Q: What does r²SCAN+D3(BJ)-ATM give for La$_2$Pd$_2$PBiO$_2$ (space group P4mm) (at 10 GPa)?
A: The electronic DOS in a window of about ±0.2 eV centered on the Fermi energy is 0.392 states/eV per atom.

Task: estimate the DFT-r2SCAN result for a (101) film of WGe2 (about 12 Å thick, with Al for the outermost Ge).
Answer: electronic DOS in a window of about ±0.2 eV centered on the Fermi energy 0.501 states/eV per atom

Task: estimate the WC result for InFe$_2$Ti (space group P4/mmm) (remark: doubtful).
Answer: electronic DOS in a window of about ±0.2 eV centered on the Fermi energy 0.931 states/eV per atom, average electron speed at the Fermi level 1.791 10⁵ m/s, spin polarisation of the electronic states near the Fermi level -67.63 % and maximum site-projected spin moment 0.881 μ_B

Task: estimate the DFT-r2SCAN result for Si$_3$Ge$_6$C (space group R3m) (-1% [0001] uniaxial strain).
Answer: electronic DOS in a window of about ±0.2 eV centered on the Fermi energy 0.053 states/eV per atom, total energy per atom referenced to zero strain 1.266 meV per atom and uniaxial stress (+ tensile, − compressive) -1.972 GPa

Task: estimate the BEEF-vdW result for Mo$_2$Ti (space group Cmmm) (in the TiNb$_2$ lattice).
Answer: electronic DOS in a window of about ±0.2 eV centered on the Fermi energy 1.351 states/eV per atom

Q: What does DFT-PBEsol give for Al$_2$Cu$_2$Ca$_2$Ba (space group R-3m)?
A: The electronic DOS in a window of about ±0.2 eV centered on the Fermi energy is 0.772 states/eV per atom.

Q: What does r²SCAN+D3(BJ) give for Ag2CdPbS2Se2 (space group Fmm2)?
A: The electronic DOS in a window of about ±0.2 eV centered on the Fermi energy is 0.097 states/eV per atom.

Task: estimate the DFT-HSE06 result for W$_7$Mo (space group P4/mmm) (remark: doubtful).
Answer: electronic DOS in a window of about ±0.2 eV centered on the Fermi energy 0.364 states/eV per atom

Task: estimate the DFT-HSE06 result for SnCo$_4$U (space group F-43m) (+0.5% [111] uniaxial strain).
Answer: electronic DOS in a window of about ±0.2 eV centered on the Fermi energy 0.533 states/eV per atom, total energy per atom referenced to zero strain 0.244 meV per atom and uniaxial stress (+ tensile, − compressive) 1.162 GPa

Task: estimate the AM05 result for a (100)-oriented surface of Nb$_7$Ti (space group I4/mmm) (9.2-Å-thick slab).
Answer: electronic DOS in a window of about ±0.2 eV centered on the Fermi energy 1.490 states/eV per atom

Task: estimate the DFT (LDA) result for NbTa$_2$AsB$_2$ (space group Amm2).
Answer: electronic DOS in a window of about ±0.2 eV centered on the Fermi energy 0.732 states/eV per atom

Task: estimate the r²SCAN+rVV10 result for In2Se (space group P-3m1) (-1.5% biaxial strain in the (11-20) plane).
Answer: electronic DOS in a window of about ±0.2 eV centered on the Fermi energy 0.293 states/eV per atom and average electron speed at the Fermi level 8.513 10⁵ m/s